First-principles data

## BNiO5Sb (#15)
r2SCAN+U results
zz component of the Ni electric-field-gradient tensor in its principal axis system: 3.88 ×10²¹ V/m²
Ni quadrupolar asymmetry parameter ηQ: 0.35
magnitude of e²qQ/h at the Ni site: 15.2 MHz
frequency of the uppermost Ni NQR line: 7.75 MHz
zz component of the Sb electric-field-gradient tensor in its principal axis system: 5.51 ×10²¹ V/m²
Sb quadrupolar asymmetry parameter ηQ: 0.99

## BaCuO6Te2 (#15)
HSE06 hybrid DFT results
magnitude of the largest Cu magnetic moment within atomic spheres: 0.72 μ_B

## In3Rh2TiZr2 (#38)
r2SCAN meta-GGA results
ρλ along the worst axis: 42.7 ×10⁻¹⁶ Ω m²

## Hf2N3Ti (#186)
r2SCAN meta-GGA results
magnetic moment: 0.00 μ_B/atom

## Hf4MnO24P6 (#148)
r2SCAN+U results
valence-band effective DOS at 300 K: 5.6e+20 cm⁻³
separation of the two highest valence bands in the VBM spin channel: 0.00 eV
energy distance to the opposite-spin VBM: 0.00 eV

## AsGeRu2 (#26)
r2SCAN meta-GGA results
average volume per atom: 14.8 Å³ per atom

## La3O6Y (#148)
HSE06 hybrid DFT results
magnetic moment: 0.00 μ_B/atom

## C2SiTi4 (#63), Si/Ti site exchange, charge: 0
r2SCAN meta-GGA results
swap energy ΔE_swap for two nearby atoms: 4.41 eV